{"formula": "Ca2H3I", "sg": "P-3m1", "xc": "r2SCAN", "hole effective mass in the ab plane [m0]": 0.21, "hole effective mass along the c axis [m0]": 3.2}
{"formula": "Mg2CoRuSb2", "sg": "Ibam", "xc": "r2SCAN", "calculated E_g [eV]": 0.0}